Computed values

ordered MgAs0.5P3.5 in #1, -3% uniaxial strain along [001], other dimensions held | PBEsol (remark: doubtful: the gap is so narrow that the bands may be crossed or inverted) | calculated band gap: 0.10 eV
As1 B1 Se4 in #82 | r2SCAN+rVV10 shifted to the HSE06 gap | calculated onset above band gap: 0.92 eV | onset of direct absorption at 10 per μm: 2.33 eV | direct absorption at 589 nm: 2.1 per μm | efficiency of an ideal solar cell 0.5 μm thick by direct absorption: 11.3 %
stannite Cu2CdSnSe4, V(Sn) defect | r2SCAN with HSE06 band edges | emission width at 300 K (hole capture at charge +1): 0.18 eV
Ba6Si2OS in R-3 | diffusion Monte Carlo on cohesion (with LDA's fixed nodes, against r2SCAN+rVV10) | correction by diffusion Monte Carlo to the cohesive energy: -0.36 eV per atom
Bi1 Ti6 Zn1 in #187 | r2SCAN | colour CIELAB (L*): 78 | colour CIELAB (a*): -1 | colour CIELAB (b*): 6 | colour CIELAB (C*): 6
InHf5S8 in C2/m | r2SCAN | plasma frequency: 2.22 eV | rms Fermi velocity: 2.70 ×10⁵ m/s | resistivity times mean free path: 29.9 ×10⁻¹⁶ Ω m² | lowest plasma frequency: 1.32 eV | highest plasma frequency: 3.21 eV | resistivity times mean free path along best axis: 15.1 ×10⁻¹⁶ Ω m²
N4 Nb1 Ti2 Zr1 in #25 | PBEsol | volume: 10.2 Å³ per atom
F6 Mg1 Te1 in #148 | r2SCAN | field gradient Vzz (F): 10.6 ×10²¹ V/m² | field gradient's asymmetry (F): 0.15